When tetragonal LiZr<sub>3</sub>In<sub>4</sub> intermetallic in P4/mmm, #123 is calculated with r2SCAN meta-GGA, the R(450 nm) is 50 %, the R(550 nm) is 49 %, the R(633 nm) is 51 % and the R(650 nm) is 51 %. When Ti4SnC2As in P-6m2 is calculated with r2SCAN meta-GGA, the R(450 nm) is 43 %, the R(550 nm) is 46 %, the R(633 nm) is 48 % and the R(650 nm) is 50 %. When tetragonal Mn<sub>2</sub>VAl intermetallic in P4/mmm, #123 is calculated with r2SCAN meta-GGA, the R(450 nm) is 51 %, the R(550 nm) is 49 %, the R(633 nm) is 50 % and the R(650 nm) is 51 %. When monoclinic lanthanum nickel silicide La<sub>2</sub>Ni<sub>3</sub>Si<sub>2</sub> in P2<sub>1</sub>/c, #14 is calculated with r2SCAN meta-GGA, the R(450 nm) is 48 %, the R(550 nm) is 52 %, the R(633 nm) is 53 % and the R(650 nm) is 53 %. When LaYMg in Cmcm is calculated with r2SCAN meta-GGA, the R(450 nm) is 62 %, the R(550 nm) is 61 %, the R(633 nm) is 62 % and the R(650 nm) is 62 %. When rhombohedral La<sub>3</sub>Rh<sub>7</sub>Ir<sub>2</sub> intermetallic in R-3m, #166 is calculated with r2SCAN meta-GGA, the R(450 nm) is 58 %, the R(550 nm) is 62 %, the R(633 nm) is 65 % and the R(650 nm) is 66 %. When YbAuSb in P63mc is calculated with r2SCAN meta-GGA, the R(450 nm) is 54 %, the R(550 nm) is 47 %, the R(633 nm) is 43 % and the R(650 nm) is 43 %. We ran r2SCAN meta-GGA on orthorhombic LaPdIn<sub>4</sub> intermetallic in Cmcm, #63 and found that its R(450 nm) is 58 %, its R(550 nm) is 62 %, its R(633 nm) is 65 % and its R(650 nm) is 65 %. When Sc6CoP2 in P-62m is calculated with r2SCAN meta-GGA, the R(450 nm) is 39 %, the R(550 nm) is 46 %, the R(633 nm) is 48 % and the R(650 nm) is 48 %. When hexagonal Hf<sub>3</sub>NiPd<sub>2</sub>Al<sub>3</sub> intermetallic in P-62m, #189 is calculated with r2SCAN meta-GGA, the R(450 nm) is 54 %, the R(550 nm) is 56 %, the R(633 nm) is 56 % and the R(650 nm) is 56 %. We ran r2SCAN meta-GGA on AgAu2 in Cmcm and found that its R(450 nm) is 40 %, its R(550 nm) is 84 %, its R(633 nm) is 93 % and its R(650 nm) is 93 %. When Pd3Sn2As in Cmc21 is calculated with r2SCAN meta-GGA, the R(450 nm) is 55 %, the R(550 nm) is 59 %, the R(633 nm) is 58 % and the R(650 nm) is 59 %. When orthorhombic SrMgAl<sub>2</sub>Sn intermetallic in Imm2, #44 is calculated with r2SCAN meta-GGA, the R(450 nm) is 57 %, the R(550 nm) is 57 %, the R(633 nm) is 53 % and the R(650 nm) is 52 %. We ran r2SCAN meta-GGA on tetragonal SrMgZn intermetallic in P4/nmm, #129 and found that its R(450 nm) is 57 %, its R(550 nm) is 70 %, its R(633 nm) is 71 % and its R(650 nm) is 73 %. When tetragonal ScMgIr<sub>2</sub> intermetallic in P4/mmm, #123 is calculated with r2SCAN meta-GGA, the R(450 nm) is 51 %, the R(550 nm) is 56 %, the R(633 nm) is 55 % and the R(650 nm) is 54 %. We ran r2SCAN meta-GGA on tetragonal Ti<sub>4</sub>RhIn<sub>3</sub> intermetallic in P4/mmm, #123 and found that its R(450 nm) is 49 %, its R(550 nm) is 48 %, its R(633 nm) is 52 % and its R(650 nm) is 52 %. When Sr2IrSi in R3m is calculated with r²SCAN+rVV10, the R(450 nm) is 42 %, the R(550 nm) is 52 %, the R(633 nm) is 42 % and the R(650 nm) is 45 %. We ran r2SCAN meta-GGA on hexagonal Mg<sub>6</sub>PdGa<sub>2</sub> intermetallic in P-62m, #189 and found that its R(450 nm) is 75 %, its R(550 nm) is 77 %, its R(633 nm) is 80 % and its R(650 nm) is 80 %. We ran r2SCAN meta-GGA on tetragonal LaAu<sub>5</sub>In intermetallic in I-4m2, #119 and found that its R(450 nm) is 53 %, its R(550 nm) is 61 %, its R(633 nm) is 63 % and its R(650 nm) is 61 %. We ran r2SCAN meta-GGA on tetragonal EuYTl<sub>2</sub> intermetallic in P4/mmm, #123 and found that its R(450 nm) is 59 %, its R(550 nm) is 63 %, its R(633 nm) is 62 % and its R(650 nm) is 61 %. When orthorhombic ScRu<sub>2</sub>Al intermetallic in Imm2, #44 is calculated with r2SCAN meta-GGA, the R(450 nm) is 54 %, the R(550 nm) is 55 %, the R(633 nm) is 53 % and the R(650 nm) is 53 %. When MgPd2Al3 in P6/mmm is calculated with r2SCAN meta-GGA, the R(450 nm) is 60 %, the R(550 nm) is 67 %, the R(633 nm) is 74 % and the R(650 nm) is 75 %. We ran r2SCAN meta-GGA on orthorhombic MgNiIn<sub>4</sub> intermetallic in Cmcm, #63 and found that its R(450 nm) is 71 %, its R(550 nm) is 73 %, its R(633 nm) is 73 % and its R(650 nm) is 72 %. We ran r2SCAN meta-GGA on orthorhombic SrCaAgAu intermetallic in Amm2, #38 and found that its R(450 nm) is 54 %, its R(550 nm) is 54 %, its R(633 nm) is 57 % and its R(650 nm) is 55 %.